Computed values

- calcium copper germanide CaCuGe3 (#10): r2SCAN absolute value of eQV_zz/h at the copper nucleus 12.1 MHz, highest NQR transition frequency for Cu 6.08 MHz
- dysprosium silver telluride DyAgTe2 (#113): r2SCAN+rVV10 298 K rms displacement ⟨u_c²⟩^(1/2) of silver atoms 0.160 Å, root-mean-square displacement of silver perpendicular to the c axis at 298 K 0.157 Å, 298 K rms displacement ⟨u_c²⟩^(1/2) of dysprosium atoms 0.106 Å, root-mean-square displacement of dysprosium perpendicular to the c axis at 298 K 0.107 Å, 298 K rms displacement ⟨u_c²⟩^(1/2) of tellurium atoms 0.108 Å, root-mean-square displacement of tellurium perpendicular to the c axis at 298 K 0.109 Å
- ZrTiSiGe (Pmmm), 1 + 1 superlattice: LDA formation energy per atom -0.58 eV atom⁻¹
- rubidium copper protactinium telluride RbCuPaTe3 (#63): HSE06 calculated lowest direct bandgap 1.89 eV
- intermetallic MnCoIrGa (#216): r2SCAN+SOC m_orb(Ir) for M ∥ [1 −1 1] -0.004 Bohr magnetons
- lithium chromium bromide LiCrBr4 (#10): vdW-DF-C09 lowest optical-branch frequency at the BZ center (negative for an imaginary mode) 91.85 1/cm
- Cu2SnSeS2 (#36), mobile holes (h⁺): r2SCAN+SOC (remark: The undoped crystal's own electrons and holes change the coefficient by 10 μV/K or more up to 10¹⁹ per cm³ at 300 K, up to 10²⁰ at 600 K and up to 10²⁰ at 900 K, and the second set's often at heavier doping and lower temperature too. Those values, of which some even have their sign reversed, hang on the gap, and on giving electrons and holes the same relaxation time. r2SCAN usually makes a gap too narrow. HSE06 gives these bands a gap of 0.60 eV) Seebeck coefficient at 900 K and a carrier concentration of 1e+18 cm⁻³ -61 μV/K, Seebeck coefficient at 900 K and a carrier concentration of 1e+19 cm⁻³ -44 μV/K, Seebeck coefficient at 900 K and a carrier concentration of 1e+20 cm⁻³ 113 μV/K, Seebeck coefficient at 900 K and a carrier concentration of 1e+21 cm⁻³ 155 μV/K
- RbCuCrCl6 (C2): r2SCAN+U+rVV10 distance to the convex hull 52 meV per atom, density 2.85 g/cm³
- Y3Ir7B2 (R-3m): r2SCAN shear modulus 85 GPa, Young's modulus 226 GPa
- V3SBr6Cl (#8): r2SCAN+U+rVV10 exfoliation energy (E_exf) 14.7 meV/Å², exfoliation energy per atom 61 meV per atom, work function difference ΔΦ between the two faces of the monolayer 0.14 eV, monolayer total magnetic moment 6 μB per formula unit, layer thickness between outermost atomic planes 2.97 Å
- yttrium niobium nitride YNb2N4 (#63): r2SCAN density 6.70 g/cm³, decomposition energy (negative if stable) -86 meV per atom, E_coh 6.62 eV atom⁻¹, density of states at the Fermi energy 0.17 per eV per atom
- silver zinc gallium sulfide AgZn2GaS4 (#121): AMSET without the carriers' screening of phonons (r2SCAN's bands fitted to HSE06's, with spin-orbit coupling) ratio of POP to total scattering rate for holes in the pristine crystal at T = 600 K 94 %, ratio of the maximum p-type power factor along the best axis to the worst-axis power factor at the same carrier concentration (AMSET, 600 K) 1.2, AMSET best-axis power factor S²σ at optimal hole doping at 600 K 11.6 μW/(cm K²), AMSET electrical conductivity at 600 K for a hole concentration of 10¹⁹ cm⁻³ 8 S/cm, hole drift mobility μ computed using AMSET at a carrier density of 10¹⁹ cm⁻³ and 600 K 5 cm²/(V s)
- CaMg3Rh4 (P4/mmm): r2SCAN calculated E_gap 0.00 eV
- intermetallic Ag2Zn (#164): r2SCAN average Bader volume of Ag 17.4 Å3, average Bader volume of Zn 13.9 Å3
- AlV3O9 (C2/c): HSE06 calculated E_gap 3.90 eV
- MgCd2ZnO4 (Imma), at 300 K: r2SCAN median mean free path of heat-carrying phonons 43 nm, median speed of heat-carrying phonons 3.0 km s⁻¹, median phonon lifetime (heat-carrying modes) 14 ps
- Mg3Ni4Ga2 (C2/m): r2SCAN elastic constant C11 88.9 GPa, elastic constant C12 64.1 GPa, elastic constant C13 57.3 GPa, elastic constant C22 200 GPa, elastic constant C23 75.8 GPa, elastic constant C33 146 GPa
- magnesium nickel oxide MgNi2O4 (#88), (110) slab, top layer half a layer of Mg, then O, from the bulk band edges: HSE06 surface electron affinity 4.22 eV
- La2Si2O7 (P1), interstitial Si: r2SCAN with HSE06 band edges (remark: further charges may be stable) ZPL for capture of a valence-band hole (initial charge state +1) 4.55 eV, Franck-Condon shift dFC for capture of a hole by a center of charge +1 2.05 eV, luminescence band maximum for radiative capture of a hole by the defect with charge +1 2.50 eV, emission linewidth at 300 K for hole capture by the +1 charge state 0.84 eV
- intermetallic Nb3Pd2 (#139): SCAN (remark: doubtful: it includes the strain energy of another functional's geometry) formation energy per atom -0.29 eV atom⁻¹
- nickel aluminum silicide Ni3AlSi2 (#191), (30-31) slab, NSP calculation: r2SCAN WF 4.91 eV
- disodium thiosulfate (#14), H at an interstitial site: r2SCAN with HSE06 band edges E(0/−) - E_VBM 3.29 eV, E_CBM - E(0/−) 2.40 eV
- 2H-tungsten(IV) selenide (#194), complex formed by a vacant Se site and a Cl-on-Se substitution: HSE06 (remark: shallow levels aren't counted) maximum stable defect charge q 1 e, lowest stable q -1 e
- sodium silver chloride NaAgCl5 (#15): r2SCAN+rVV10 Re(ε) at 633 nm 3.8, imaginary relative permittivity (2nk) at 633 nm 2.2